Computed values

We ran r2SCAN on Ca3Al3SbSi2O14 in P321 (remark: signs depend on the cell's orientation) and found that its ions' part of the Pockels coefficient (r11) is 0.82 pm/V and its ions' part of the Pockels coefficient (r41) is 0.32 pm/V. We ran r2SCAN on AgGaSeS in I2$_1$2$_1$2$_1$ (remark: signs depend on the cell's orientation) and found that its ions' part of the Pockels coefficient (r41) is 1.49 pm/V, its ions' part of the Pockels coefficient (r63) is 1.11 pm/V and its ions' part of the Pockels coefficient (r52) is 0.44 pm/V. When SnO in Pca2$_1$ is calculated with r²SCAN and r²SCAN+rVV10 (remark: signs depend on the cell's orientation), the ions' part of the Pockels coefficient (r23) is -1.48 pm/V, the ions' part of the Pockels coefficient (r33) is -0.40 pm/V, the ions' part of the Pockels coefficient (r13) is -0.97 pm/V, the ions' part of the Pockels coefficient (r42) is -0.34 pm/V and the ions' part of the Pockels coefficient (r51) is -0.44 pm/V. We ran r2SCAN on YScSi$_2$O$_7$ in C2 (remark: signs depend on the cell's orientation) and found that its ions' part of the Pockels coefficient (r32) is 0.80 pm/V, its ions' part of the Pockels coefficient (r41) is -0.70 pm/V, its ions' part of the Pockels coefficient (r43) is 0.62 pm/V, its ions' part of the Pockels coefficient (r52) is -0.41 pm/V, its ions' part of the Pockels coefficient (r63) is -0.34 pm/V and its ions' part of the Pockels coefficient (r61) is -0.50 pm/V.